[HSE06+D3] SnF4 (I-43m) (remark: doubtful: two programs disagree under rVV10): conventional cell volume = 138.3 Å³, number of atoms in the cell = 10, volume per atom = 13.83 Å³
[PBEsol] zinc-blende InP (F-43m): conventional cell volume (8 atoms) = 202.6 Å³
[r2SCAN] VRh3Pt2 (Cmmm): conventional cell volume = 338.6 Å³, number of atoms in the cell = 24, volume per atom = 14.11 Å³
[rVV10] C4H10N2S4 (P2_1/c): conventional cell volume = 494.3 Å³, number of atoms in the cell = 40, volume per atom = 12.36 Å³
[r2SCAN] Th4AsP3 (Im-3m): conventional cell volume = 367.9 Å³, number of atoms in the cell = 16, volume per atom = 22.99 Å³
[SevenNet-l3i5 (machine-learned potential)] HfTi3O8 (C222): conventional cell volume = 296.4 Å³, number of formula units Z = 2
[PET-OMAD-S (machine-learned potential)] alpha′-Ag3In (Pm-3m): conventional cell volume (4 atoms) = 71.02 Å³, volume per atom = 17.76 Å³
[SevenNet-0 (machine-learned potential)] LiMnCl3 (R-3): conventional cell volume (hexagonal axes) = 634.3 Å³, number of formula units Z = 6